First-principles data

C2F4 (P21/c) by vdW-DF3-opt1 → unit-cell volume 143.7 Å³, number of formula units Z 2
Fe1 Na2 O3 (C2/m, no. 12) by DFT-r2SCAN → unit-cell volume (Z = 4) 258.2 Å³, volume per atom 10.76 Å³
Cs1 Pb5 Pd3 (P6/mmm, no. 191) by DFT-r2SCAN → unit-cell volume (9 atoms) 272.5 Å³
Li4 Ni1 Zn3 (P4/mmm, no. 123) by DFT-PBEsol → unit-cell volume (Z = 1) 105.0 Å³
lead(II) titanate (I4/mcm, no. 140) by DFT (LDA) → unit-cell volume (20 atoms) 234.6 Å³
Ge1 K2 S3 Se1 Th1 (Pm, no. 6) by DFT-r2SCAN → unit-cell volume (8 atoms) 221.0 Å³, volume per atom 27.63 Å³
C1 N3 Zr4 (Cmmm, no. 65) by DFT-HSE06 → unit-cell volume (16 atoms) 194.1 Å³
elemental sulfur (P3121, no. 152) by DFT-PBEsol → unit-cell volume 74.29 Å³, number of atoms in the cell 3
Fe2 Ni1 (Cmmm, no. 65) by SevenNet-l3i5 (machine-learned potential) → unit-cell volume (Z = 4) 138.9 Å³
P2O3 (Cmc21) by PBEsol+D3(BJ) → unit-cell volume (Z = 4) 281.7 Å³, volume per atom 14.08 Å³
Ba1 Ca2 S3 (P-3m1, no. 164) by PET-OMat-S (machine-learned potential) → unit-cell volume (6 atoms) 159.3 Å³, volume per atom 26.55 Å³
YWO4Br (C2/m) by DFT-r2SCAN → unit-cell volume (28 atoms) 501.2 Å³
CaGeTe2 (Pm) by r²SCAN+rVV10 → unit-cell volume (4 atoms) 122.0 Å³, volume per atom 30.51 Å³
Al2 In3 N8 Y3 (Cm, no. 8) by SevenNet-0+D3(BJ) (machine-learned potential) → unit-cell volume (32 atoms) 394.6 Å³, volume per atom 12.33 Å³
Al1 As3 Ga3 P1 (Pmm2, no. 25) by SCAN → unit-cell volume 177.6 Å³, number of atoms in the cell 8
N4 Si1 Sn1 Zn2 (Pc, no. 7) by DFT-PBEsol → unit-cell volume 188.1 Å³, number of formula units Z 2
Al5 As2 P2 Sb1 (P1, no. 1) by PET-MAD-S 1.6 (machine-learned potential) → unit-cell volume 462.0 Å³, number of formula units Z 2
Al3 Ni1 Ru2 (P4/mmm, no. 123) by DFT-PBEsol → unit-cell volume (6 atoms) 76.51 Å³
AuCuSb (F-43m) by DFT-PBEsol → unit-cell volume (12 atoms) 241.5 Å³
Ge3 Lu5 (P63/mcm, no. 193) by DFT-PBEsol → unit-cell volume (Z = 2) 354.2 Å³
Ir2 Si1 Zn1 (P4/mmm, no. 123) by r²SCAN+SOC → unit-cell volume 53.36 Å³, number of formula units Z 1
Cd1 Sn1 Te4 Zn2 (Ama2, no. 40) by SevenNet-l3i5 (machine-learned potential) → unit-cell volume 1116 Å³, number of atoms in the cell 32, volume per atom 34.86 Å³
TiIrCoCu (Pmmm) by MACE-MPA-0 (machine-learned potential) → unit-cell volume (Z = 1) 52.26 Å³, volume per atom 13.07 Å³
Fe5 Mn1 Tl4 (P4/mmm, no. 123) by DFT-HSE06 (remark: doubtful: the cell isn't fully relaxed) → unit-cell volume 189.9 Å³, number of atoms in the cell 10, volume per atom 18.99 Å³
In1 Sb1 Te3 (R3m, no. 160) by r²SCANh → unit-cell volume (hexagonal axes) 499.3 Å³, number of formula units Z 3
Ge7 In1 Zr4 (I-4m2, no. 119) by DFT-r2SCAN → unit-cell volume 448.6 Å³, number of atoms in the cell 24
Sb3AsTa4O16 (P2) by DFT-PBE → unit-cell volume 336.6 Å³, number of atoms in the cell 24
Ba2 Cu1 O8 P2 (C2/m, no. 12) by DFT-r2SCAN → unit-cell volume (26 atoms) 416.5 Å³, volume per atom 16.02 Å³
Al1 Ga1 Se3 (Cm, no. 8) by DFT-PBEsol → unit-cell volume 442.2 Å³, number of formula units Z 4, volume per atom 22.11 Å³
MgY2Ag (P4/mmm) by r²SCAN+SOC → unit-cell volume 102.4 Å³, number of atoms in the cell 4
C4H16Cl2N2O10 (P21/c, no. 14) by r²SCAN+rVV10 → unit-cell volume 586.2 Å³, number of atoms in the cell 68
Li1 N1 Ni1 (P-6m2, no. 187) by DFT-r2SCAN → unit-cell volume 37.98 Å³, number of atoms in the cell 3